Simulation summary

Q: What does r2SCAN give for Ba2Au4Zn3Ge in P-4m2, No. 115?
A: The absorption of a small sphere in water (400 to 700 nm) is 20 μm²/μm³ and the absorption of a small sphere in water (700 to 1350 nm) is 4.3 μm²/μm³.

Task: estimate the r2SCAN result for Ni3Zn2Al2 in R-3m, No. 166.
Answer: absorption of a small sphere in water (400 to 700 nm) 27 μm²/μm³ and absorption of a small sphere in water (700 to 1350 nm) 4.3 μm²/μm³

Q: What does r2SCAN give for Co7Ni9 in Pm-3m, No. 221?
A: The absorption of a small sphere in water (400 to 700 nm) is 17 μm²/μm³ and the absorption of a small sphere in water (700 to 1350 nm) is 3.8 μm²/μm³.

Q: What does r2SCAN give for ZnPt2O6 in P-31m, No. 162?
A: The absorption of a small sphere in water (400 to 700 nm) is 7.1 μm²/μm³ and the absorption of a small sphere in water (700 to 1350 nm) is 11 μm²/μm³.